First-principles data

r²SCAN+SOC gives BaLa3Al8 intermetallic in No. 156 a cell volume (12 atoms) of 278.5 Å³ and a volume per atom of 23.21 Å³.